Calculated properties

cubic ordered Cd0.25Hg0.75S in P-43m, no. 215, +1.5% biaxial strain parallel to (110) / r2SCANh / calculated smallest direct gap 0.632 eV
tetragonal TbRu2Ge2 in I4/mmm, no. 139 / DFT-r2SCAN / interband ε2 (3 eV) 9.3 / interband ε2 (5 eV) 8.2
BiAl2Se4 in P4/nnc, Se vacancy, in the growth that favours it most / r2SCAN+rVV10 with HSE06 band edges / formation energy with Fermi level at valence band top (charge +2) -0.44 eV / formation energy with Fermi level at valence band top (charge +1) 1.27 eV / formation energy with Fermi level at valence band top (charge 0) 2.35 eV / formation energy with Fermi level at valence band top (charge -1) 4.45 eV / formation energy with Fermi level at valence band top (charge -2) 5.90 eV / formation energy with Fermi level at valence band top (charge -3) 8.33 eV
rhombohedral InC3Br in R-3m, no. 166 / DFT-HSE06 / calculated least direct gap 0.06 eV
CsCaTiCl6 in C2 / r2SCAN+U+rVV10 / field gradient Vzz (Cs) -6.09 ×10²¹ V/m² / field gradient's asymmetry (Cs) 0.07 / quadrupole coupling size (Cs) 0.505 MHz / highest NQR line (Cs) 0.108 MHz / field gradient Vzz (Ca) 0.99 ×10²¹ V/m² / field gradient's asymmetry (Ca) 0.18
orthorhombic potassium strontium hexanitrocuprate(II) in Fmmm, no. 69 / DFT-r2SCAN / calculated band gap 0.8 eV
TiNb3 in P4/mmm / DFT-r2SCAN / states at the Fermi level 1.31 per eV per atom
orthorhombic K3TaSe4 in Pnma, no. 62 / r2SCAN+rVV10 / bulk over shear modulus 2.24 / longitudinal sound speed 2.76 km/s / transverse sound speed 1.46 km/s / mean sound speed 1.63 km/s / Debye temperature 153 K / minimum lattice thermal conductivity 0.31 W/(m K)
tetragonal Hf2Pd3Ag in P4mm, no. 99 / DFT-r2SCAN / calculated band gap 0.0 eV
melt-quenched amorphous (Al2O3)0.47(Y2O3)0.27(SiO2)0.261 / r2SCAN+rVV10 (remark: a learned potential made the glass) / mean Born charge (Al) 2.74 e / mean Born charge (O) -1.95 e / mean Born charge (Si) 3.16 e / mean Born charge (Y) 3.62 e
tetragonal MgMnSi in P4/nmm, no. 129, (100) surface plane, thickness t = 7.6 Å / DFT-r2SCAN (remark: doubtful) / work function 4.1 eV
orthorhombic PdSeS in P2_12_12_1, no. 19 / r2SCAN's bands fitted to HSE06's (with spin-orbit coupling) / band gap of the bands used, in HSE06 with spin-orbit coupling 0.83 eV